Computed values

Within r2SCAN+U, harmonic, Ba2CaCrO6 (Fm-3m) is found to have a r2SCAN+U frequency of the lowest zone-center optical mode (imaginary reported as negative) of 76 cm^-1, an ω<sub>max</sub>(Γ) (r2SCAN+U, no LO-TO splitting) of 761 cm^-1, a lowest phonon frequency at cell-doubling wave vectors (r2SCAN+U, negative if imaginary) of 56 cm^-1, a r2SCAN+U most negative phonon frequency (0 if no imaginary modes) of 0 cm^-1, an upper limit of the r²SCAN+U phonon spectrum of 761 cm^-1 and an average phonon frequency (r2SCAN+U) of 290 cm^-1.